Computed values

We ran DFT-r2SCAN on BaRhCuZn [R3m] and found that its ρ_a(300 K) is 16 μΩ-cm and its ρ (I ∥ c) at 300 K is 62 μΩ-cm.
When VCuAl [I4mm] is calculated with DFT (LDA), the mean density of states in a window of roughly ±0.2 eV centred on E_F is 0.525 states/eV per atom and the average Fermi velocity is 3.385 10⁵ m/s.
We ran DFT-HSE06 on C6H15NO4 [P-3] and found that its calculated energy band gap is 7.27 eV.
When Hf2FePdSb2 [I-42d] is calculated with DFT-r2SCAN, the energy offset between the first and second valence bands is 0.00 eV.
We ran r²SCAN+U+rVV10 on EuFe2Br8 [C2/m] and found that its hull distance is 74 meV per atom and its ρ is 4.12 g/cm^3.
When BaPd2Se4 [P21/m] is calculated with r²SCAN+rVV10, the bulk modulus K is 46 GPa.
We ran DFT-r2SCAN on Ca2NiCu [Amm2] and found that its density of states at the Fermi level is 0.41 per eV per atom.
We ran DFT-r2SCAN on CaMg2AsP [P3m1] and found that its B/G is 1.35, its longitudinal sound velocity is 6.32 km/s, its transverse wave speed c_T is 3.86 km/s, its average elastic wave velocity v_m is 4.26 km/s, its θ_D is 450 K and its κ_min is 0.98 W/m-K.
When Mg3Zn2 [Immm] is calculated with DFT-r2SCAN, the spectral extent of optical hyperbolicity is 0.00 eV and the mean imaginary part of the interband dielectric function from 800 to 2500 nm is 57.
We ran r²SCAN+rVV10 with HSE06 band edges on Fm-3m Ag(111) on P-3m1 Nd2O3(0001) (remark: this method failed a lab check: a barrier's change between two metals on one substrate; 4f levels left out) and found that its Schottky barrier Φ_n is 2.09 eV and its Schottky barrier Φ_p is 3.18 eV.
We ran DFT-r2SCAN on FeRuRh2 [P4/mmm] and found that its maximum spin moment within an atomic sphere is 3.23 μ_B.
We ran DFT-r2SCAN on Hf2Zr3TiN6 [C2/m] and found that its Im ε_inter at ħω = 3 eV is 1.6 and its Im ε_inter at ħω = 5 eV is 4.2.
We ran DFT-r2SCAN on sternbergite (AgFe2S3) [Cmce] and found that its antiferromagnetic ordering temperature is 872 K, its T_MF is 1570 K, its Curie–Weiss θ is -1030 K, its magnon energy bandwidth is 244 meV, its maximum magnon velocity is 71 km/s and its slowest magnon speed is 25 km/s.
When SrPbTi2O6 [Amm2] is calculated with r²SCAN shifted to the HSE06 gap, the absorption threshold for vertical transitions at α = 1 μm⁻¹ is 3.92 eV, the calculated offset of the absorption onset above the band gap is 0.92 eV, the absorption threshold for vertical transitions at α = 10 μm⁻¹ is 4.26 eV, the absorption coefficient at 589 nm from direct transitions is 0.00 per μm and the ideal solar cell efficiency η (thickness L = 0.5 μm, direct absorption) is 0.7 %.
When HfZr2 [P6/mmm] is calculated with SOGGA, the min. optical phonon freq. at Γ (imag. as negative) is 92.59 cm⁻¹.
When Nb2RuTe4 [C2/m] is calculated with DFT-r2SCAN (remark: metallic, and in good metals electrons carry most of the heat), the B/G is 1.82, the longitudinal sound velocity is 4.34 km/s, the transverse wave speed c_T is 2.44 km/s, the average elastic wave velocity v_m is 2.72 km/s, the θ_D is 284 K and the κ_min is 0.63 W/m-K.
When ordered Ge0.25Si0.75C [P63mc] is calculated with DFT-r2SCAN, the magnetization M is 0.00 μB/atom.
In the lab, Co2Si (Pnma) shows a band gap of 0 eV (metallic, no gap). When orthorhombic dicobalt silicide (double counting: fixed, bands: pbesol, kelvin: 600) is calculated with PBEsol+DMFT at 600 K with a fixed double counting, paramagnetic, the paramagnetic DMFT band gap is 0.0 eV, the m*/m_band (DMFT) is 1.58, the electronic specific heat coefficient γ per formula unit from dynamical mean-field theory is 14.4 mJ/(mol K²), the maximum persistent local magnetic moment along one axis in the paramagnetic state (DMFT) is 0.29 μ_B and the largest DMFT instantaneous local moment m_inst along the spin quantisation axis is 1.41 μ_B.
We ran r²SCAN+rVV10 on Ru5Si3 (010) on ZnGa2S4 (100) (remark: this method failed a lab check: work of separation) and found that its work of separation per unit area is 1.35 J m⁻².
When SnGe2O4 [P42/mbc] (at 300 K) is calculated with DFT-r2SCAN, the heat-carrier mean free path (median) is 110 nm, the median v_g of heat-carrying phonons is 2.7 km/s and the median τ_ph (heat carriers) is 33 ps.
When Ta2IrPd6 [C2/m] is calculated with DFT-r2SCAN, the mean Bader charge on tantalum atoms is 1.58 e, the mean Bader charge on iridium atoms is -0.81 e and the mean Bader charge on palladium atoms is -0.39 e.
We ran DFT-r2SCAN on Y2FePt4Si3 [P-4m2] and found that its calculated fundamental gap including spin–orbit effects is 0.00 eV.
We ran DFT-r2SCAN on melt-quenched amorphous Zr0.6Y0.4O1.8 (remark: a learned potential made the glass) and found that its dielectric constant κ (static) is 21.242.
When Ag3Au4Ga2 [C2/m] is calculated with DFT-r2SCAN, the worst-axis resistivity scaling figure of merit ρ_0 × λ is 14.4 ×10⁻¹⁶ Ω m².